{"compound": "sodium zinc orthosilicate", "space_group": "Pna21", "method": "r2SCAN", "hydrostatic pressure coefficient of the energy gap [meV/GPa]": 48.1, "theoretical V(dE_g/dV) [eV]": -3.66, "theoretical change in the smallest direct energy gap per unit volumetric strain [eV]": -3.72, "B [GPa]": 76.2}
{"compound": "amorphous Ge22Sb9Te45Se24", "method": "r2SCAN+rVV10", "remark": "a learned potential made the glass; this method failed its lab check; its conductivities tend to be low", "thermal conductivity at 600 K from Allen-Feldman theory [W/m·K]": 0.141}
{"compound": "Ir(001) on top of HfO2(001) (tetragonal zirconia type)", "method": "r2SCAN+rVV10", "interface spacing [Å]": 1.67}
{"compound": "Li2HgBi", "space_group": "F-43m", "method": "r2SCAN+rVV10", "intraband plasma frequency for a-axis polarisation [eV]": 4.66, "Drude plasma frequency for E ∥ b [eV]": 4.66, "plasma frequency for light polarized along c [eV]": 4.66, "maximum plasma frequency over all directions [eV]": 4.66}
{"compound": "amorphous Hf84Nb16 oxide", "method": "r2SCAN+rVV10", "remark": "a learned potential made the glass; this method failed its lab check; its conductivities tend to be low", "thermal conductivity at 100 K from Allen-Feldman theory [W/m·K]": 0.414, "thermal conductivity at 150 K from Allen-Feldman theory [W/m·K]": 0.574, "thermal conductivity at 200 K from Allen-Feldman theory [W/m·K]": 0.698, "thermal conductivity at 250 K from Allen-Feldman theory [W/m·K]": 0.790, "thermal conductivity at 400 K from Allen-Feldman theory [W/m·K]": 0.942, "thermal conductivity at 500 K from Allen-Feldman theory [W/m·K]": 0.989}
{"compound": "TiVMoCo", "space_group": "P4mm", "method": "r2SCAN", "Ti 3d orbital occupancy per atom": 2.9, "centroid of the occupied Ti 3d PDOS (E_F = 0) [eV]": -1.88, "V 3d orbital occupancy per atom": 3.9, "centroid of the occupied V 3d PDOS (E_F = 0) [eV]": -1.92, "Mo 4d orbital occupancy per atom": 5.5, "centroid of the occupied Mo 4d PDOS (E_F = 0) [eV]": -2.12}
{"compound": "In2NpSbO8", "space_group": "Cmmm", "method": "r2SCAN", "shortest Sb–O distance [Å]": 1.96, "shortest Np–O distance [Å]": 2.04, "shortest In–O distance [Å]": 2.13}
{"compound": "Cu3Zn5", "space_group": "P4/mmm", "method": "r2SCAN", "single-crystal elastic constant C11 [GPa]": 135, "single-crystal elastic constant C12 [GPa]": 121, "single-crystal elastic constant C13 [GPa]": 119, "single-crystal elastic constant C33 [GPa]": 130, "single-crystal elastic constant C44 [GPa]": 93.3, "single-crystal elastic constant C66 [GPa]": 97.1}
{"compound": "Ni2AgCuIn8", "space_group": "P422", "method": "HSE06", "volume per atom [Å3/atom]": 20.0}
{"compound": "Dy2PdZn16", "space_group": "R3m", "system": "(01-11) surface", "method": "r2SCAN", "surface energy [J/m2]": 1.28}
{"compound": "chalcopyrite CuGaS2", "space_group": "I-42d", "system": "N on S's site, in the growth that favours it most", "method": "r2SCAN with HSE06 band edges", "remark": "further charges may be stable", "defect formation energy at the valence band maximum (q = 0) [eV]": 2.15, "defect formation energy at the valence band maximum (q = -1) [eV]": 2.65}
{"compound": "La2AlN3", "space_group": "C2/c", "method": "r2SCAN", "electron mass 13° off the a-axis [m_e]": 0.91, "electron effective mass along [010] [m_e]": 1.1, "electron effective mass at 13° from the normal to the ab plane [m_e]": 2.9}
{"compound": "Ag2HgSiTeS3", "space_group": "Cm", "method": "r2SCAN+rVV10 and r2SCAN", "remark": "signs depend on the cell's orientation", "piezoelectric coefficient e31 [C/m²]": 0.23, "piezoelectric coefficient e32 [C/m²]": 0.08, "piezoelectric coefficient e33 [C/m²]": 0.08, "piezoelectric coefficient e35 [C/m²]": 0.02}
{"compound": "tantalum disulphide", "space_group": "Fmm2", "method": "LDA", "DOS near E_F (about ±0.2 eV) [states/eV per atom]": 0.784, "⟨v_F⟩ [10⁵ m/s]": 2.617}
{"compound": "Na(110) on NiSi2(110) (fluorite structure)", "method": "r2SCAN+rVV10", "work of interfacial separation per unit area [J/m2]": 1.44, "min(W_sep, 2γ_metal) [J/m2]": 0.53, "contact angle (CA) [degrees]": 0, "interface spacing [Å]": 2.23}
{"compound": "YScRuO6", "space_group": "P-31c", "method": "r2SCAN", "volume dependence of the magnetic moment, ∂ln m/∂ln V": 0.06, "B [GPa]": 146}
{"compound": "ZnTa2O6", "space_group": "Pbcn", "system": "(010) surface, ending in 2 O over Ta, from the bulk band edges", "method": "r2SCAN", "surface ionization potential [eV]": 8.33}
{"compound": "RbKPb2Cl6", "space_group": "Amm2", "method": "r2SCAN shifted to the HSE06 gap + SOC", "RI at 589 nm (along a)": 2.12, "index of refraction along b at a wavelength of 589 nm": 2.02, "refractive index for 589 nm light polarised parallel to the c-axis": 2.03}
{"compound": "Li3O", "space_group": "Pmmn", "method": "r2SCAN", "mass density [g/cc]": 1.32, "decomposition energy (negative if stable) [meV atom⁻¹]": 12, "E_coh [eV per atom]": 3.37, "density of states at the Fermi level [per eV per atom]": 0.13}
{"compound": "LaSnSbO6", "space_group": "P-31m", "method": "PBEsol", "orientationally averaged effective hole mass (harmonic average) [m_e]": 2.356}
{"compound": "monoclinic Y4Al2O9", "method": "r2SCAN", "K_0 [GPa]": 143}
{"compound": "K2SnBr4", "space_group": "C2/m", "system": "(100) surface, 18.6 Å film", "method": "r2SCAN", "CBM depth below vacuum [eV]": 2.44}
{"compound": "Ba2ZnBi2", "space_group": "Ibam", "method": "HSE06 + SOC", "c-axis Seebeck coefficient α_c (undoped, T = 300 K) [μV/K]": 48, "c-axis Seebeck coefficient α_c (undoped, T = 600 K) [μV/K]": 61, "c-axis Seebeck coefficient α_c (undoped, T = 900 K) [μV/K]": 62}
{"compound": "Ti6PtAl2", "space_group": "P-62m", "method": "r2SCAN", "shortest Ti–Pt distance [Å]": 2.57, "shortest Ti–Al distance [Å]": 2.76}